DFT results

Formula & Space group & Case & Method & Remark & Result & measured \\
\hline
CuSnGeO5 & No. 15 & constrained to the CdSnGeO5 lattice & PBEsol & - & largest spin moment on one atom 0.591 μB & - \\
CoMn2Ti3(PO4)6 & No. 1 & - & r²SCAN+U & - & elastic constant (C24) -0.3 GPa; elastic constant (C25) 1.7 GPa; elastic constant (C26) -9.3 GPa; elastic constant (C34) -5.2 GPa; elastic constant (C35) -7.8 GPa; elastic constant (C36) -1.5 GPa & - \\
Nb2O2(Se2O5)(SeO3)2 & No. 7 & - & r2SCAN & - & bulk modulus 36 GPa & - \\
cubic CsPbCl3 & No. 221 & - & HSE06 + SOC & - & undoped Seebeck coefficient (900 K) 69 μV/K & - \\
TiRuIrAl & No. 216 & - & HSE06 & - & lowest optical phonon at the zone centre (negative if imaginary) 224.7 cm⁻¹ & - \\
CoFe & No. 51 & - & PBEsol & not the ground state & density 9.601 g/cm³; mean distance to the nearest neighbour 2.389 Å; lattice constant a 3.884 Å; lattice constant b 2.417 Å; lattice constant c 4.230 Å; mean distance from the Co site to its 12 nearest neighbours 2.413 Å & CoFe (phase not stated): density = 8031 kg/m³ \\
Sc2GeMoO8 & I-4 & - & PBEsol & without LO-TO splitting & highest zone-center phonon 831 cm-1 & - \\
Li4TaO5 & I4/m & - & r2SCAN & - & shear modulus 66.1 GPa; Young's modulus 160 GPa; Poisson ratio 0.21; density 5.31 g/cm³; hydrostatic bulk modulus 85.1 GPa; universal anisotropy index 0.83 & - \\
AgCu2InBi2 & No. 115 & - & r²SCAN-L & - & density of states within about 0.4 eV of the Fermi level 0.382 states/eV per atom & - \\
MgCdZn2O4 & No. 121 & - & HSE06 & - & theoretical band gap 2.48 eV & - \\
Hf2Ni3AgAl2 & No. 156 & - & r2SCAN & - & absorption of a small sphere in water (400 to 700 nm) 12 μm²/μm³; absorption of a small sphere in water (700 to 1350 nm) 7.4 μm²/μm³ & - \\
AgPdF3 & No. 11 & - & r2SCAN & - & elastic constant (C46) 0.1 GPa & - \\